Ba2NdNbO6 (barium neodymium niobate) [No. 12] by r²SCAN => vibrational entropy (50 K) 32 J/(mol K), vibrational entropy (100 K) 92 J/(mol K), vibrational entropy (200 K) 197 J/(mol K), vibrational entropy (298 K) 275 J/(mol K), vibrational entropy (600 K) 434 J/(mol K), vibrational entropy (1000 K) 557 J/(mol K)
WRu3 [P63/mmc] by r2SCAN, quasi-harmonic to first order, at constant pressure, with the electrons' part, if any => heat capacity at constant pressure at 300 K by r2SCAN 98.0 J/(mol K)
BaAgBiSe3 [No. 11] by r2SCAN+rVV10 => vibrational entropy (50 K) 52.8 J/(mol K), vibrational entropy (100 K) 125.4 J/(mol K), vibrational entropy (200 K) 219.0 J/(mol K), vibrational entropy (298 K) 276.6 J/(mol K), vibrational entropy (600 K) 380.4 J/(mol K), vibrational entropy (1000 K) 456.6 J/(mol K)
D019 YMg3 [P63/mmc] by r²SCAN => entropy at 298.15 K 132.60 J/(mol K)
Ti3Se [No. 63] by r²SCAN => energy above hull 3 meV/atom, cohesive energy 4.85 eV/atom, states at Fermi level 0.66 per eV per atom, unenhanced Sommerfeld coefficient 6.24 mJ/(mol K²), density 5.67 g/cm³
BaMgBiF [No. 129] by r²SCAN => lowest optical phonon at the zone centre (negative if imaginary) 58.22 cm⁻¹, mean linear thermal expansion coefficient at 300 K 16.42 10⁻⁶/K, mean Grüneisen parameter at 300 K 1.310, heat capacity at constant pressure at 300 K 96.88 J/(mol K), entropy at 298.15 K 154.84 J/(mol K)
Sc4Ta2Ga3N3 [No. 15] by r²SCAN => energy above hull 114 meV/atom, cohesive energy 5.80 eV/atom, states at Fermi level 0.23 per eV per atom, unenhanced Sommerfeld coefficient 6.5 mJ/(mol K²), density 7.34 g/cm³, formation energy with spin-orbit coupling -1.220 eV/atom
CsLa2CuTeS3 [Cmcm] by r2SCAN+rVV10 => isochoric heat capacity (50 K) 83.2 J/(mol K), isochoric heat capacity (100 K) 140.8 J/(mol K), isochoric heat capacity (200 K) 180.0 J/(mol K), isochoric heat capacity (298 K) 189.6 J/(mol K), isochoric heat capacity (600 K) 196.8 J/(mol K), isochoric heat capacity (1000 K) 198.4 J/(mol K)
Mg2MoPt9 [No. 123] by r²SCAN => energy above hull 0.0 meV/atom, cohesive energy 5.55 eV/atom, states at Fermi level 0.70 per eV per atom, unenhanced Sommerfeld coefficient 19.7 mJ/(mol K²), density 17.33 g/cm³, formation energy with spin-orbit coupling -0.513 eV/atom
a-Zr–Ta–O (17.7 at.% Zr, 13.4 at.% Ta and 68.9 at.% O) by r2SCAN+rVV10 (remark: a learned potential made the glass) => vibrational entropy at 300 K 2.32 k_B per atom, zero-point energy 70.3 meV/atom
Ba2InMoO6 [No. 139] by r2SCAN+U => isochoric heat capacity (50 K) 46 J/(mol K), isochoric heat capacity (100 K) 110 J/(mol K), isochoric heat capacity (200 K) 177 J/(mol K), isochoric heat capacity (298 K) 207 J/(mol K), isochoric heat capacity (600 K) 237 J/(mol K), isochoric heat capacity (1000 K) 245 J/(mol K)
HfTaV2S8 [No. 10] by PBEsol+DMFT => electronic heat capacity coefficient γ 57.88 mJ/(mol K²)
Ni2P5O15 [No. 13] by r2SCAN+U => isochoric heat capacity (50 K) 51 J/(mol K), isochoric heat capacity (100 K) 141 J/(mol K), isochoric heat capacity (200 K) 271 J/(mol K), isochoric heat capacity (298 K) 350 J/(mol K), isochoric heat capacity (600 K) 469 J/(mol K), isochoric heat capacity (1000 K) 515 J/(mol K)
TiRhSi [No. 62] by r2SCAN, quasi-harmonic to first order, at constant pressure, with the electrons' part, if any => heat capacity at constant pressure at 300 K by r2SCAN 69.0 J/(mol K)
Nb9Te8 [No. 1] by r²SCAN => energy above hull 0.0 meV/atom, cohesive energy 4.96 eV/atom, states at Fermi level 0.50 per eV per atom, unenhanced Sommerfeld coefficient 19.9 mJ/(mol K²), density 7.48 g/cm³, formation energy with spin-orbit coupling -0.480 eV/atom
Mg4TaPd5 [No. 123] by r²SCAN => energy above hull 40 meV/atom, cohesive energy 4.14 eV/atom, states at Fermi level 0.36 per eV per atom, unenhanced Sommerfeld coefficient 8.6 mJ/(mol K²), density 8.56 g/cm³, formation energy with spin-orbit coupling -0.605 eV/atom
BaTa2O6 (barium metatantalate) [No. 162] by r²SCAN => vibrational entropy (50 K) 29.7 J/(mol K), vibrational entropy (100 K) 72.9 J/(mol K), vibrational entropy (200 K) 148.5 J/(mol K), vibrational entropy (298 K) 210.6 J/(mol K), vibrational entropy (600 K) 344.7 J/(mol K), vibrational entropy (1000 K) 453.6 J/(mol K)
TiW3 [No. 71] by r²SCAN => isochoric heat capacity (50 K) 22.0 J/(mol K), isochoric heat capacity (100 K) 59.2 J/(mol K), isochoric heat capacity (200 K) 86.0 J/(mol K), isochoric heat capacity (298 K) 93.2 J/(mol K), isochoric heat capacity (600 K) 98.0 J/(mol K), isochoric heat capacity (1000 K) 99.2 J/(mol K)
MoIr3 [Pm-3m] by GGA-PBEsol => mean linear thermal expansion coefficient at 300 K 6.503 10⁻⁶/K, mean Grüneisen parameter at 300 K 2.556, heat capacity at constant pressure at 300 K 98.80 J/(mol K), entropy at 298.15 K 136.68 J/(mol K)
AgSc(SO4)2 [C2/m] by r²SCAN => isochoric heat capacity (50 K) 53 J/(mol K), isochoric heat capacity (100 K) 100 J/(mol K), isochoric heat capacity (200 K) 160 J/(mol K), isochoric heat capacity (298 K) 198 J/(mol K), isochoric heat capacity (600 K) 258 J/(mol K), isochoric heat capacity (1000 K) 282 J/(mol K)
YScMgAl [F-43m] by r²SCAN => energy above hull 15 meV/atom, cohesive energy 3.66 eV/atom, states at Fermi level 0.59 per eV per atom, unenhanced Sommerfeld coefficient 5.60 mJ/(mol K²), density 3.36 g/cm³
NbVW2 [No. 225] by PBEsol+DMFT => electronic heat capacity coefficient γ 6.940 mJ/(mol K²)
Ca2Rh3AlSi4 [No. 115] by r²SCAN => energy above hull 92 meV/atom, cohesive energy 5.07 eV/atom, states at Fermi level 0.50 per eV per atom, unenhanced Sommerfeld coefficient 11.9 mJ/(mol K²), density 5.18 g/cm³
MnRhCu14 [No. 38] by r²SCAN => energy above hull 40 meV/atom, cohesive energy 3.96 eV/atom, states at Fermi level 0.33 per eV per atom, unenhanced Sommerfeld coefficient 12.5 mJ/(mol K²), density 9.18 g/cm³
BaGa(BO3)F2 [No. 176] by r²SCAN => isochoric heat capacity (50 K) 31.2 J/(mol K), isochoric heat capacity (100 K) 70.4 J/(mol K), isochoric heat capacity (200 K) 118.4 J/(mol K), isochoric heat capacity (298 K) 144.0 J/(mol K), isochoric heat capacity (600 K) 177.6 J/(mol K), isochoric heat capacity (1000 K) 190.4 J/(mol K)
YScRh [No. 11] by r²SCAN => energy above hull 74 meV/atom, cohesive energy 5.18 eV/atom, states at Fermi level 1.05 per eV per atom, unenhanced Sommerfeld coefficient 7.38 mJ/(mol K²), density 5.80 g/cm³
BaYTl2 [No. 123] by r²SCAN => energy above hull 17 meV/atom, cohesive energy 3.08 eV/atom, states at Fermi level 0.62 per eV per atom, unenhanced Sommerfeld coefficient 5.84 mJ/(mol K²), density 8.18 g/cm³, formation energy with spin-orbit coupling -0.555 eV/atom
CaYCuZn [No. 216] by r²SCAN => energy above hull 73 meV/atom, cohesive energy 3.08 eV/atom, states at Fermi level 0.66 per eV per atom, unenhanced Sommerfeld coefficient 6.20 mJ/(mol K²), density 4.85 g/cm³
Hf3Pd2CuZn3 [No. 189] by r²SCAN => energy above hull 9 meV/atom, cohesive energy 4.42 eV/atom, states at Fermi level 0.69 per eV per atom, unenhanced Sommerfeld coefficient 14.67 mJ/(mol K²), density 11.28 g/cm³, formation energy with spin-orbit coupling -0.466 eV/atom
CaV(BO3)2 [No. 2] by r2SCAN+U => isochoric heat capacity (50 K) 15 J/(mol K), isochoric heat capacity (100 K) 55 J/(mol K), isochoric heat capacity (200 K) 119 J/(mol K), isochoric heat capacity (298 K) 157 J/(mol K), isochoric heat capacity (600 K) 212 J/(mol K), isochoric heat capacity (1000 K) 234 J/(mol K)
LaPd [No. 63] by r²SCAN => heat capacity at constant pressure at 300 K 51.2 J/(mol K), specific heat at 300 K 0.209 J/(g K), electrons part of heat capacity 1.0 J/(mol K)
NaSrAs [No. 189] by r2SCAN+rVV10 => isochoric heat capacity (50 K) 27.9 J/(mol K), isochoric heat capacity (100 K) 54.6 J/(mol K), isochoric heat capacity (200 K) 68.7 J/(mol K), isochoric heat capacity (298 K) 72.0 J/(mol K), isochoric heat capacity (600 K) 74.1 J/(mol K), isochoric heat capacity (1000 K) 74.7 J/(mol K)